MgCr3HfN5 [P-1]
functional: r²SCAN
net moment per formula unit: 0.00 μB

Sc14MgZr [Amm2]
functional: r²SCAN
magnetic moment: 2.06 μB/formula unit

RbLiNiF6 [F-43m]
functional: r²SCAN+U
total magnetic moment per formula unit: 0.00 μB

Ba3SbBO3 [P63/mmc]
functional: r²SCAN+rVV10
total magnetic moment: 0.00 μB per formula unit

Rb2AgVCl6 [P-3m1]
functional: HSE
remark: the magnetic order is undecided
total moment μ_tot: 0.00 μB per formula unit

Co19Ir5 [P-3m1]
functional: r²SCAN
total magnetic moment: 42.48 μB/formula unit

CrTeSe4 [P2/m]
functional: r²SCAN+rVV10
magnetic moment: 2.21 μB per formula unit

La2AlMoO6 [P21/c]
functional: r²SCAN+U
total magnetic moment per formula unit: 0.00 μB

FeNiAs4 [P2/m]
functional: r²SCAN
magnetic moment: 0.00 μB/formula unit

SrAgSF [P4/nmm]
functional: r²SCAN
magnetic moment: 0.00 μB/formula unit

K2HgSnSe4 [I-42m]
functional: HSE
total moment μ_tot: 0.00 μB per formula unit

Mn3ZnN [Pm-3m]
functional: GGA-PBE
remark: not the ground state
magnetic moment per formula unit: 4.17 μB

Ti2CO2 MXene
functional: r²SCAN+rVV10
total moment μ_tot: 0.00 μB per formula unit

AgCrIO6 [P-31c]
functional: r²SCAN
magnetic moment per formula unit: 2.00 μB

Mg2PtTi2O8 [C2/m]
functional: HSE
magnetic moment: 0.00 μB/formula unit

KCuIn2Se4 [I-42m]
functional: r²SCAN+rVV10
magnetic moment: 0.00 μB per formula unit